DFT results

crystal & symmetry & system & method & result & observed \\
\hline
C4Si & Pn-3m & temperature: 300 & r2SCAN & lattice thermal conductivity κ_L in the c direction at 300 K from the phonon BTE with the r2SCAN functional 4.75 W/(m K) & - \\
intermetallic FePd3 & I4/mmm & - & PBEsol & elastic stiffness constant C12 175.6 GPa; elastic stiffness constant C13 170.8 GPa; elastic stiffness constant C33 263.6 GPa; elastic stiffness constant C44 106.5 GPa; highest spin moment of any atom 3.197 μ_B; magnetocrystalline anisotropy energy (MAE, easy axis positive) -0.081 meV per atom & FePd3 (ordered, Pm-3m): ordered moment 3.1 μB (for Fe) \\
potassium gadolinium sulfide (KGdS2) & R-3m & 600 K & r²SCAN+rVV10 & cubic anharmonic force as a percentage of the harmonic force at classical thermal displacements 28; 4ph percentage of the scattering rate of heat-carrying modes 13; percentage contribution of tunneling to thermal conductivity 4 & - \\
CdHgMg2S5Zn & Cm & - & HSE06 & polycrystalline shear modulus in the Voigt-Reuss-Hill approximation 21.74 GPa; VRH-averaged elastic modulus E 58.35 GPa; highest Γ-point phonon frequency of the simulation cell 355.9 cm-1; energy of mixing ΔE_mix (reference states: Mg2Hg2ZnS5 and Mg2Cd2ZnS5, both in space group Cm) 0.190 meV per atom; VRH Poisson's ratio 0.342; longitudinal wave velocity of the polycrystalline aggregate 4.648 km s⁻¹ & - \\